Zr2Sn2C [No. 166] by DFT-PBE -> magnetic moment per formula unit 0.00 μB
FeTaO4 (iron orthotantalate) [No. 14] by DFT-PBEsol (remark: not the ground state) -> magnetic moment per formula unit 4.86 μB